First-principles data

With SCAN+rVV10, we obtain for Cd2BiSbO6 (R-3) a unit-cell volume (hexagonal axes) of 409.0 Å³ and a number of atoms in the cell of 30.
With DFT-r2SCAN, we obtain for Ba2HfTiRh2As4 (C222) a unit-cell volume of 458.4 Å³ and a number of atoms in the cell of 20.
Calculations on CsI (Fm-3m) with PBE+D3(BJ) yield a unit-cell volume (Z = 4) of 456.4 Å³ and a volume per atom of 57.05 Å³.
With BLYP, we obtain for vanadium(III) oxychloride (Pmmn) (remark: it relaxed far from the starting structure) a unit-cell volume (6 atoms) of 175.9 Å³.
Calculations on TiRhCuSn (F-43m) with PET-OMat-S (machine-learned potential) yield a unit-cell volume (16 atoms) of 250.9 Å³.
With DFT-r2SCAN, we obtain for PdSe2 (Pbcn) a unit-cell volume (Z = 4) of 249.4 Å³.
With DFT-HSE06, we obtain for SrPd5 (P6/mmm) a unit-cell volume (6 atoms) of 112.5 Å³.
With DFT-HSE06, we obtain for Pt4AgCu5 (Pmmm) a unit-cell volume (Z = 1) of 138.7 Å³.
With PET-MAD-S 1.6+D3(BJ) (machine-learned potential), we obtain for MgSnPAs (Cc) a unit-cell volume of 416.6 Å³, a number of formula units Z of 4 and a volume per atom of 26.04 Å³.
Calculations on CaCd2As2 (P-3m1) with MS2 yield a unit-cell volume (Z = 1) of 119.0 Å³.
Calculations on Ti4SiN2 (Cmcm) with DFT-HSE06 yield a unit-cell volume of 333.1 Å³ and a number of atoms in the cell of 28.
Calculations on HoPd4Ge3 (P4/mmm) with DFT-r2SCAN yield a unit-cell volume of 139.2 Å³, a number of atoms in the cell of 8 and a volume per atom of 17.40 Å³.